Crystal  Symmetry  Case  Functional  Remark  Result
Ca3BiAs  Pmmn  electrons  r²SCAN+SOC  The undoped crystal's own electrons and holes change the coefficient by 10 μV/K or more up to 10¹⁹ per cm³ at 900 K, and the second set's often at heavier doping and lower temperature too. Those values hang on the gap, and on giving electrons and holes the same relaxation time. r2SCAN usually makes a gap too narrow. HSE06 gives these bands a gap of 0.90 eV  Seebeck coefficient at 600 K and a carrier concentration of 1e+18 cm⁻³ -651 μV K⁻¹; Seebeck coefficient at 600 K and a carrier concentration of 1e+19 cm⁻³ -460 μV K⁻¹; Seebeck coefficient at 600 K and a carrier concentration of 1e+20 cm⁻³ -272 μV K⁻¹; Seebeck coefficient at 600 K and a carrier concentration of 1e+21 cm⁻³ -105 μV K⁻¹
cesium sodium yttrium chloride  No. 225  p-type carriers  r²SCAN+SOC  -  Seebeck coefficient at 600 K and a carrier concentration of 1e+18 cm⁻³ 794 μV K⁻¹; Seebeck coefficient at 600 K and a carrier concentration of 1e+19 cm⁻³ 595 μV K⁻¹; Seebeck coefficient at 600 K and a carrier concentration of 1e+20 cm⁻³ 397 μV K⁻¹; Seebeck coefficient at 600 K and a carrier concentration of 1e+21 cm⁻³ 198 μV K⁻¹
sodium stannate  No. 15  conduction-band electrons  r²SCAN+SOC  -  Seebeck coefficient at 600 K and a carrier concentration of 1e+18 cm⁻³ -449 μV K⁻¹; Seebeck coefficient at 600 K and a carrier concentration of 1e+19 cm⁻³ -256 μV K⁻¹; Seebeck coefficient at 600 K and a carrier concentration of 1e+20 cm⁻³ -96 μV K⁻¹
Sr$_{2}$InTaO$_{6}$  No. 14  conduction-band electrons  HSE06+SOC  -  Seebeck coefficient at 600 K and a carrier concentration of 1e+18 cm⁻³ -630 μV K⁻¹; Seebeck coefficient at 600 K and a carrier concentration of 1e+19 cm⁻³ -433 μV K⁻¹; Seebeck coefficient at 600 K and a carrier concentration of 1e+20 cm⁻³ -245 μV K⁻¹; Seebeck coefficient at 600 K and a carrier concentration of 1e+21 cm⁻³ -95 μV K⁻¹
KBBF  No. 167  conduction-band electrons  r²SCAN+SOC  -  Seebeck coefficient at 600 K and a carrier concentration of 1e+18 cm⁻³ -516 μV K⁻¹; Seebeck coefficient at 600 K and a carrier concentration of 1e+19 cm⁻³ -320 μV K⁻¹; Seebeck coefficient at 600 K and a carrier concentration of 1e+20 cm⁻³ -142 μV K⁻¹
gallium vanadate  No. 12  p-type carriers  r²SCAN+SOC  -  Seebeck coefficient at 600 K and a carrier concentration of 1e+18 cm⁻³ 791 μV K⁻¹; Seebeck coefficient at 600 K and a carrier concentration of 1e+19 cm⁻³ 593 μV K⁻¹; Seebeck coefficient at 600 K and a carrier concentration of 1e+20 cm⁻³ 395 μV K⁻¹; Seebeck coefficient at 600 K and a carrier concentration of 1e+21 cm⁻³ 202 μV K⁻¹
Rb2(OH)Br  P21/m  electrons  HSE06+SOC  -  Seebeck coefficient at 600 K and a carrier concentration of 1e+18 cm⁻³ -465 μV K⁻¹; Seebeck coefficient at 600 K and a carrier concentration of 1e+19 cm⁻³ -270 μV K⁻¹; Seebeck coefficient at 600 K and a carrier concentration of 1e+20 cm⁻³ -104 μV K⁻¹
BaCuGaF$_{6}$  No. 5  conduction-band electrons  HSE06+SOC  -  Seebeck coefficient at 600 K and a carrier concentration of 1e+18 cm⁻³ -517 μV K⁻¹; Seebeck coefficient at 600 K and a carrier concentration of 1e+19 cm⁻³ -321 μV K⁻¹; Seebeck coefficient at 600 K and a carrier concentration of 1e+20 cm⁻³ -142 μV K⁻¹
ScAgSn  No. 189  p-type carriers  HSE06+SOC  -  Seebeck coefficient at 600 K and a carrier concentration of 1e+18 cm⁻³ -15 μV K⁻¹; Seebeck coefficient at 600 K and a carrier concentration of 1e+19 cm⁻³ -15 μV K⁻¹; Seebeck coefficient at 600 K and a carrier concentration of 1e+20 cm⁻³ -13 μV K⁻¹; Seebeck coefficient at 600 K and a carrier concentration of 1e+21 cm⁻³ 39 μV K⁻¹
HfCuGe  No. 139  conduction-band electrons  HSE06+SOC  -  Seebeck coefficient at 600 K and a carrier concentration of 1e+18 cm⁻³ -3 μV K⁻¹; Seebeck coefficient at 600 K and a carrier concentration of 1e+19 cm⁻³ -3 μV K⁻¹; Seebeck coefficient at 600 K and a carrier concentration of 1e+20 cm⁻³ -3 μV K⁻¹; Seebeck coefficient at 600 K and a carrier concentration of 1e+21 cm⁻³ -1 μV K⁻¹
Y$_{2}$CrO$_{6}$  No. 15  p-type carriers  HSE06+SOC  -  Seebeck coefficient at 600 K and a carrier concentration of 1e+18 cm⁻³ 824 μV K⁻¹; Seebeck coefficient at 600 K and a carrier concentration of 1e+19 cm⁻³ 626 μV K⁻¹; Seebeck coefficient at 600 K and a carrier concentration of 1e+20 cm⁻³ 428 μV K⁻¹; Seebeck coefficient at 600 K and a carrier concentration of 1e+21 cm⁻³ 230 μV K⁻¹
barium hexafluoroplumbate  No. 148  p-type carriers  r²SCAN+SOC  The holes are so heavy that they may hop rather than move in bands, which the calculation assumes  Seebeck coefficient at 600 K and a carrier concentration of 1e+18 cm⁻³ 930 μV K⁻¹; Seebeck coefficient at 600 K and a carrier concentration of 1e+19 cm⁻³ 732 μV K⁻¹; Seebeck coefficient at 600 K and a carrier concentration of 1e+20 cm⁻³ 533 μV K⁻¹; Seebeck coefficient at 600 K and a carrier concentration of 1e+21 cm⁻³ 336 μV K⁻¹
B$_{8}$O  No. 8  conduction-band electrons  HSE06+SOC  -  Seebeck coefficient at 600 K and a carrier concentration of 1e+18 cm⁻³ -688 μV K⁻¹; Seebeck coefficient at 600 K and a carrier concentration of 1e+19 cm⁻³ -490 μV K⁻¹; Seebeck coefficient at 600 K and a carrier concentration of 1e+20 cm⁻³ -295 μV K⁻¹; Seebeck coefficient at 600 K and a carrier concentration of 1e+21 cm⁻³ -119 μV K⁻¹
Ag$_{2}$Sc$_{2}$TiS$_{6}$  No. 162  conduction-band electrons  HSE06+SOC  -  Seebeck coefficient at 600 K and a carrier concentration of 1e+18 cm⁻³ -670 μV K⁻¹; Seebeck coefficient at 600 K and a carrier concentration of 1e+19 cm⁻³ -472 μV K⁻¹; Seebeck coefficient at 600 K and a carrier concentration of 1e+20 cm⁻³ -278 μV K⁻¹; Seebeck coefficient at 600 K and a carrier concentration of 1e+21 cm⁻³ -112 μV K⁻¹
TlBS$_{3}$  No. 14  conduction-band electrons  HSE06+SOC  -  Seebeck coefficient at 600 K and a carrier concentration of 1e+18 cm⁻³ -626 μV K⁻¹; Seebeck coefficient at 600 K and a carrier concentration of 1e+19 cm⁻³ -428 μV K⁻¹; Seebeck coefficient at 600 K and a carrier concentration of 1e+20 cm⁻³ -240 μV K⁻¹; Seebeck coefficient at 600 K and a carrier concentration of 1e+21 cm⁻³ -94 μV K⁻¹
rhombohedral KZn₄P₃  R3̄m  conduction electrons  r²SCAN+SOC  The undoped crystal's own electrons and holes change the coefficient by 10 μV/K or more up to 10¹⁸ per cm³ at 600 K and up to 10¹⁹ at 900 K, and the second set's often at heavier doping and lower temperature too. Those values hang on the gap, and on giving electrons and holes the same relaxation time. r2SCAN usually makes a gap too narrow. HSE06 gives these bands a gap of 1.17 eV  Seebeck coefficient at 600 K and a carrier concentration of 1e+18 cm⁻³ -644 μV K⁻¹; Seebeck coefficient at 600 K and a carrier concentration of 1e+19 cm⁻³ -460 μV K⁻¹; Seebeck coefficient at 600 K and a carrier concentration of 1e+20 cm⁻³ -262 μV K⁻¹; Seebeck coefficient at 600 K and a carrier concentration of 1e+21 cm⁻³ -73 μV K⁻¹
YAlS$_{3}$  No. 62  p-type carriers  HSE06+SOC  -  Seebeck coefficient at 600 K and a carrier concentration of 1e+18 cm⁻³ 608 μV K⁻¹; Seebeck coefficient at 600 K and a carrier concentration of 1e+19 cm⁻³ 412 μV K⁻¹; Seebeck coefficient at 600 K and a carrier concentration of 1e+20 cm⁻³ 229 μV K⁻¹; Seebeck coefficient at 600 K and a carrier concentration of 1e+21 cm⁻³ 93 μV K⁻¹
Ag2SnSe2S  Cmc21  electrons  HSE06+SOC  -  Seebeck coefficient at 600 K and a carrier concentration of 1e+18 cm⁻³ -318 μV K⁻¹; Seebeck coefficient at 600 K and a carrier concentration of 1e+19 cm⁻³ -144 μV K⁻¹; Seebeck coefficient at 600 K and a carrier concentration of 1e+20 cm⁻³ -47 μV K⁻¹
Bi$_{2}$Ge$_{3}$Te$_{6}$  No. 166  p-type carriers  r²SCAN+SOC  The undoped crystal's own electrons and holes change the coefficient by 10 μV/K or more up to 10¹⁸ per cm³ at 300 K, up to 10²⁰ at 600 K and up to 10²⁰ at 900 K, and the second set's often at heavier doping and lower temperature too. Those values hang on the gap, and on giving electrons and holes the same relaxation time. r2SCAN usually makes a gap too narrow. HSE06 gives these bands a gap of 0.19 eV  Seebeck coefficient at 600 K and a carrier concentration of 1e+18 cm⁻³ 139 μV K⁻¹; Seebeck coefficient at 600 K and a carrier concentration of 1e+19 cm⁻³ 198 μV K⁻¹; Seebeck coefficient at 600 K and a carrier concentration of 1e+20 cm⁻³ 232 μV K⁻¹
MgBe$_{2}$As$_{2}$  No. 164  conduction-band electrons  HSE06+SOC  -  Seebeck coefficient at 600 K and a carrier concentration of 1e+18 cm⁻³ -488 μV K⁻¹; Seebeck coefficient at 600 K and a carrier concentration of 1e+19 cm⁻³ -292 μV K⁻¹; Seebeck coefficient at 600 K and a carrier concentration of 1e+20 cm⁻³ -119 μV K⁻¹
In2S3  I41md  holes  HSE06+SOC  -  Seebeck coefficient at 600 K and a carrier concentration of 1e+18 cm⁻³ 703 μV K⁻¹; Seebeck coefficient at 600 K and a carrier concentration of 1e+19 cm⁻³ 505 μV K⁻¹; Seebeck coefficient at 600 K and a carrier concentration of 1e+20 cm⁻³ 310 μV K⁻¹; Seebeck coefficient at 600 K and a carrier concentration of 1e+21 cm⁻³ 128 μV K⁻¹
Lu$_{4}$Zr$_{3}$O$_{12}$  No. 1  p-type carriers  r²SCAN+SOC  The holes are so heavy that they may hop rather than move in bands, which the calculation assumes  Seebeck coefficient at 600 K and a carrier concentration of 1e+18 cm⁻³ 823 μV K⁻¹; Seebeck coefficient at 600 K and a carrier concentration of 1e+19 cm⁻³ 624 μV K⁻¹; Seebeck coefficient at 600 K and a carrier concentration of 1e+20 cm⁻³ 426 μV K⁻¹; Seebeck coefficient at 600 K and a carrier concentration of 1e+21 cm⁻³ 227 μV K⁻¹
AuInS2  P63/mmc  electrons  HSE06+SOC  -  Seebeck coefficient at 600 K and a carrier concentration of 1e+18 cm⁻³ -433 μV K⁻¹; Seebeck coefficient at 600 K and a carrier concentration of 1e+19 cm⁻³ -251 μV K⁻¹; Seebeck coefficient at 600 K and a carrier concentration of 1e+20 cm⁻³ -135 μV K⁻¹
Ag$_{2}$HgGeSe$_{2}$S$_{2}$  No. 42  conduction-band electrons  HSE06+SOC  -  Seebeck coefficient at 600 K and a carrier concentration of 1e+18 cm⁻³ -314 μV K⁻¹; Seebeck coefficient at 600 K and a carrier concentration of 1e+19 cm⁻³ -141 μV K⁻¹; Seebeck coefficient at 600 K and a carrier concentration of 1e+20 cm⁻³ -48 μV K⁻¹
CaSn$_{5}$Te$_{6}$  No. 12  conduction-band electrons  r²SCAN+SOC  The undoped crystal's own electrons and holes change the coefficient by 10 μV/K or more up to 10¹⁸ per cm³ at 600 K and up to 10¹⁹ at 900 K, and the second set's often at heavier doping and lower temperature too. Those values hang on the gap, and on giving electrons and holes the same relaxation time. r2SCAN usually makes a gap too narrow. HSE06 gives these bands a gap of 0.51 eV  Seebeck coefficient at 600 K and a carrier concentration of 1e+18 cm⁻³ -420 μV K⁻¹; Seebeck coefficient at 600 K and a carrier concentration of 1e+19 cm⁻³ -356 μV K⁻¹; Seebeck coefficient at 600 K and a carrier concentration of 1e+20 cm⁻³ -207 μV K⁻¹; Seebeck coefficient at 600 K and a carrier concentration of 1e+21 cm⁻³ -80 μV K⁻¹
AgIn(SeO4)2  C2/m  electrons  HSE06+SOC  -  Seebeck coefficient at 600 K and a carrier concentration of 1e+18 cm⁻³ -470 μV K⁻¹; Seebeck coefficient at 600 K and a carrier concentration of 1e+19 cm⁻³ -275 μV K⁻¹; Seebeck coefficient at 600 K and a carrier concentration of 1e+20 cm⁻³ -108 μV K⁻¹
BaSn  No. 63  p-type carriers  HSE06+SOC  -  Seebeck coefficient at 600 K and a carrier concentration of 1e+18 cm⁻³ -6 μV K⁻¹; Seebeck coefficient at 600 K and a carrier concentration of 1e+19 cm⁻³ -5 μV K⁻¹; Seebeck coefficient at 600 K and a carrier concentration of 1e+20 cm⁻³ -3 μV K⁻¹; Seebeck coefficient at 600 K and a carrier concentration of 1e+21 cm⁻³ 10 μV K⁻¹
ZrSnO$_{4}$  No. 15  conduction-band electrons  HSE06+SOC  -  Seebeck coefficient at 600 K and a carrier concentration of 1e+18 cm⁻³ -571 μV K⁻¹; Seebeck coefficient at 600 K and a carrier concentration of 1e+19 cm⁻³ -377 μV K⁻¹; Seebeck coefficient at 600 K and a carrier concentration of 1e+20 cm⁻³ -209 μV K⁻¹; Seebeck coefficient at 600 K and a carrier concentration of 1e+21 cm⁻³ -91 μV K⁻¹
MgB$_{2}$C$_{2}$  No. 64  p-type carriers  r²SCAN+SOC  The undoped crystal's own electrons and holes change the coefficient by 10 μV/K or more up to 10¹⁸ per cm³ at 900 K, and the second set's often at heavier doping and lower temperature too. Those values hang on the gap, and on giving electrons and holes the same relaxation time. r2SCAN usually makes a gap too narrow. HSE06 gives these bands a gap of 1.85 eV  Seebeck coefficient at 600 K and a carrier concentration of 1e+18 cm⁻³ 691 μV K⁻¹; Seebeck coefficient at 600 K and a carrier concentration of 1e+19 cm⁻³ 493 μV K⁻¹; Seebeck coefficient at 600 K and a carrier concentration of 1e+20 cm⁻³ 300 μV K⁻¹; Seebeck coefficient at 600 K and a carrier concentration of 1e+21 cm⁻³ 133 μV K⁻¹
AgP15  P-1  holes  r²SCAN+SOC  The undoped crystal's own electrons and holes change the coefficient by 10 μV/K or more up to 10¹⁸ per cm³ at 900 K, and the second set's often at heavier doping and lower temperature too. Those values hang on the gap, and on giving electrons and holes the same relaxation time. r2SCAN usually makes a gap too narrow. HSE06 gives these bands a gap of 1.64 eV  Seebeck coefficient at 600 K and a carrier concentration of 1e+18 cm⁻³ 656 μV K⁻¹; Seebeck coefficient at 600 K and a carrier concentration of 1e+19 cm⁻³ 458 μV K⁻¹; Seebeck coefficient at 600 K and a carrier concentration of 1e+20 cm⁻³ 261 μV K⁻¹; Seebeck coefficient at 600 K and a carrier concentration of 1e+21 cm⁻³ 64 μV K⁻¹
niobium oxytrifluoride  No. 63  conduction-band electrons  r²SCAN+SOC  -  Seebeck coefficient at 600 K and a carrier concentration of 1e+18 cm⁻³ -641 μV K⁻¹; Seebeck coefficient at 600 K and a carrier concentration of 1e+19 cm⁻³ -442 μV K⁻¹; Seebeck coefficient at 600 K and a carrier concentration of 1e+20 cm⁻³ -245 μV K⁻¹; Seebeck coefficient at 600 K and a carrier concentration of 1e+21 cm⁻³ -66 μV K⁻¹
orthorhombic AuTe₂Cl  Cmcm  conduction electrons  HSE06+SOC  -  Seebeck coefficient at 600 K and a carrier concentration of 1e+18 cm⁻³ 8 μV K⁻¹; Seebeck coefficient at 600 K and a carrier concentration of 1e+20 cm⁻³ -19 μV K⁻¹; Seebeck coefficient at 600 K and a carrier concentration of 1e+21 cm⁻³ -90 μV K⁻¹